Simulation summary

Formula, Symmetry, Functional, Cell volume V (Z = 2) [Å³]
HfTaAl, P63/mmc, HSE06 hybrid DFT, 109.5